Computed values

crystal, space group, functional, remark, result, measured
Ba3Ga3NbSi2O14, P321, HSE06 hybrid DFT, -, calculated least direct gap 5.31 eV; calculated band gap with spin-orbit coupling 5.21 eV, -
Ba3MoNaO6, C2/c, HSE06 hybrid DFT, -, calculated least direct gap 1.53 eV, -
Se4Sn2Sr, Fdd2, DFT (PBEsol), it relaxed far from the starting structure, calculated least direct gap 1.13 eV, -
AlBa5Ir2O11, Pnma, r2SCAN meta-GGA, -, calculated least direct gap 0.23 eV, -
CsCu2I3, Cmcm, "HSE06, corrected for spin-orbit coupling", -, calculated least direct gap 3.26 eV, -
AlB14K, Imma, r2SCAN meta-GGA, -, calculated least direct gap 2.61 eV, -
C9H12N4O, P-1, r2SCAN+rVV10, -, calculated least direct gap 3.89 eV, -
Cu2Te3Zr, P2_1/m, HSE06 hybrid DFT, -, calculated least direct gap 0.49 eV; calculated band gap with spin-orbit coupling 0.40 eV; calculated least direct gap with spin-orbit coupling 0.47 eV, -
F12K2RuZn3, R-3m, HSE06 hybrid DFT, -, calculated least direct gap 2.63 eV, -
2H-CSi, P6_3mc, HSE06 hybrid DFT, -, calculated least direct gap 5.06 eV, "CSi (cubic, F-43m): smallest direct gap = 6.0 eV (300 K)"
Cs2Rb3UO6, C2/m, HSE06 hybrid DFT, -, calculated least direct gap 0.90 eV, -
Ba3O8Ti3, P-1, HSE06 hybrid DFT, -, calculated least direct gap 0.97 eV, -
F5Pa, I4/m, r2SCAN+rVV10, -, calculated least direct gap 4.71 eV; calculated band gap with spin-orbit coupling 4.30 eV, -
Cd2F2O3Se, Pnma, HSE06 hybrid DFT, -, calculated least direct gap 5.03 eV; calculated band gap with spin-orbit coupling 5.03 eV, -
Li3Sm2Te6Y, C2/m, r2SCAN+rVV10, 4f levels left out, calculated least direct gap 1.78 eV; calculated band gap with spin-orbit coupling 0.86 eV; calculated least direct gap with spin-orbit coupling 1.68 eV, -
Cl6Cs2KLa, P2_1/c, HSE06 hybrid DFT, -, calculated least direct gap 6.85 eV; calculated band gap with spin-orbit coupling 6.72 eV, -
F3O2Tc2, C2/c, HSE06 hybrid DFT, -, calculated least direct gap 1.19 eV, -
LaNiTeO6, C2, HSE06 hybrid DFT, -, calculated least direct gap 2.54 eV; calculated band gap with spin-orbit coupling 2.40 eV, -
NaIn2WF8, C2/m, HSE06 hybrid DFT, -, calculated least direct gap 1.00 eV, -
NaScIn2Br6, R3, HSE06 hybrid DFT, -, calculated least direct gap 3.55 eV; calculated band gap with spin-orbit coupling 3.52 eV, -
Mg3Co3(AsO4)4, P21/c, HSE06 hybrid DFT, -, calculated least direct gap 4.04 eV, -
RbTlSnS3, Cmcm, HSE06 hybrid DFT, -, calculated least direct gap 2.24 eV; calculated band gap with spin-orbit coupling 2.05 eV; calculated least direct gap with spin-orbit coupling 2.23 eV, -
Cl2S2, Fdd2, r2SCAN+rVV10, -, calculated least direct gap 2.93 eV, -
NiPbZr, F-43m, HSE06 hybrid DFT, -, calculated least direct gap 1.23 eV; calculated band gap with spin-orbit coupling 0.40 eV; calculated least direct gap with spin-orbit coupling 0.85 eV, -